{"formula": "NbAl", "sg": "C2/m, No. 12", "xc": "PET-OMat-S (machine-learned potential)", "volume of the conventional unit cell [Å³]": 67.82, "number of formula units Z": 2}
{"formula": "Mg2Cd5S5Se2", "sg": "Cm, No. 8", "xc": "DFT-PBEsol", "volume of the conventional unit cell (28 atoms) [Å³]": 701.0}
{"formula": "ScHfP2", "sg": "I41/amd, No. 141", "xc": "DFT (r2SCAN)", "volume of the conventional unit cell [Å³]": 290.9, "number of formula units Z": 4}
{"formula": "YBe5", "sg": "P6/mmm, No. 191", "xc": "DFT (r2SCAN)", "volume of the conventional unit cell (6 atoms) [Å³]": 70.14}
{"formula": "BaPuO2N", "sg": "P4/mmm, No. 123", "xc": "DFT (r2SCAN)", "volume of the conventional unit cell (5 atoms) [Å³]": 81.75}
{"formula": "CuSi", "sg": "F-43m, No. 216", "xc": "PBEsol+D3(BJ)", "volume of the conventional unit cell (Z = 4) [Å³]": 141.5}
{"formula": "CoHF3", "sg": "P21/c", "xc": "r²SCAN+U", "volume of the conventional unit cell (20 atoms) [Å³]": 212.2}
{"formula": "LiTl8YCu6F24", "sg": "Pm-3, No. 200", "xc": "DFT (r2SCAN)", "volume of the conventional unit cell (Z = 1) [Å³]": 583.6, "volume per atom [Å³]": 14.59}
{"formula": "cadmium hafnate (CdHfO3)", "sg": "Cmcm, No. 63", "xc": "MACE-MPA-0 (machine-learned potential)", "volume of the conventional unit cell [Å³]": 251.9, "number of formula units Z": 4, "volume per atom [Å³]": 12.59}
{"formula": "EuB2O4", "sg": "Pbcn", "xc": "DFT (r2SCAN)", "volume of the conventional unit cell [Å³]": 341.6, "number of formula units Z": 4, "volume per atom [Å³]": 12.20}
{"formula": "BaNi2As4", "sg": "Fddd, No. 70", "xc": "DFT-PBE", "volume of the conventional unit cell [Å³]": 1202, "number of formula units Z": 8}
{"formula": "AuC6", "sg": "P6/mmm", "xc": "GFN1-xTB (tight binding)", "remark": "doubtful: it relaxed to a cell whose proportions differ from the given one's by over 8%", "volume of the conventional unit cell [Å³]": 95.61, "number of formula units Z": 1}
{"formula": "corundum-type Co4Nb2O9", "xc": "DFT (LDA)", "volume of the conventional unit cell [Å³]": 279.6, "number of formula units Z": 2}
{"formula": "MgTi2C", "sg": "P63/mmc, No. 194", "xc": "MACE-MPA-0 (machine-learned potential)", "volume of the conventional unit cell [Å³]": 119.4, "number of atoms in the cell": 8}
{"formula": "WMoCAl", "sg": "P3m1, No. 156", "xc": "DFT-PBE", "volume of the conventional unit cell [Å³]": 52.98, "number of atoms in the cell": 4}
{"formula": "YAu3", "sg": "Pmmn, No. 59", "xc": "DFT (r2SCAN)", "volume of the conventional unit cell [Å³]": 158.6, "number of atoms in the cell": 8}
{"formula": "Eu4BiI5", "sg": "C2/m, No. 12", "xc": "r²SCAN+rVV10", "volume of the conventional unit cell [Å³]": 834.2, "number of atoms in the cell": 20}
{"formula": "Cu4WO4", "sg": "I4/mmm, No. 139", "xc": "MACE-MPA-0 (machine-learned potential)", "volume of the conventional unit cell (Z = 2) [Å³]": 199.1}
{"formula": "lithium iron nitride (Li3FeN2)", "sg": "Ibam, No. 72", "xc": "DFT (LDA)", "volume of the conventional unit cell [Å³]": 200.4, "number of atoms in the cell": 24}
{"formula": "Mg2Cd4Se3Te3", "sg": "P3m1, No. 156", "xc": "DFT-PBEsol", "volume of the conventional unit cell [Å³]": 367.9, "number of atoms in the cell": 12}
{"formula": "SrAuZn3", "sg": "Fmm2, No. 42", "xc": "DFT (LDA)", "volume of the conventional unit cell (Z = 4) [Å³]": 387.2}
{"formula": "C4H4ON2S", "sg": "P-1, No. 2", "xc": "r²SCAN+rVV10", "volume of the conventional unit cell [Å³]": 249.6, "number of formula units Z": 2}
{"formula": "Ba3Mo2O5I2", "sg": "I4/mmm, No. 139", "xc": "DFT (r2SCAN)", "volume of the conventional unit cell [Å³]": 508.6, "number of formula units Z": 2}
{"formula": "NaCeSe2", "sg": "R-3m, No. 166", "xc": "DFT (LDA)", "volume of the conventional unit cell (hexagonal axes, Z = 3) [Å³]": 305.1}
{"formula": "Nb2Se5", "sg": "P2/m", "xc": "DFT-PBE", "volume of the conventional unit cell [Å³]": 202.6, "number of formula units Z": 1}
{"formula": "Rh2CdLi3", "sg": "Cmmm, No. 65", "xc": "r²SCAN+D3(BJ)", "volume of the conventional unit cell (12 atoms) [Å³]": 169.0}
{"formula": "MoCu5", "sg": "R-3c, No. 167", "xc": "PET-MAD-S 1.6 (machine-learned potential)", "volume of the conventional unit cell (hexagonal axes, 36 atoms) [Å³]": 442.8}
{"formula": "Ni3Sn4", "sg": "R-3m, No. 166", "xc": "DFT (r2SCAN)", "volume of the conventional unit cell (hexagonal axes, Z = 3) [Å³]": 382.1, "volume per atom [Å³]": 18.20}
{"formula": "TlMgSbBr6", "sg": "P-31c, No. 163", "xc": "DFT-PBEsol", "volume of the conventional unit cell (18 atoms) [Å³]": 610.4, "volume per atom [Å³]": 33.91}
{"formula": "epsilon-iron monosilicide", "sg": "P213, No. 198", "xc": "hybrid DFT (HSE06)", "volume of the conventional unit cell (8 atoms) [Å³]": 84.18, "volume per atom [Å³]": 10.52}
{"formula": "LuHgIn", "sg": "P-62m, No. 189", "xc": "DFT (r2SCAN)", "volume of the conventional unit cell (9 atoms) [Å³]": 212.5}
{"formula": "CoZrP2", "sg": "P4/nmm", "xc": "SevenNet-0 (machine-learned potential)", "volume of the conventional unit cell (8 atoms) [Å³]": 115.7}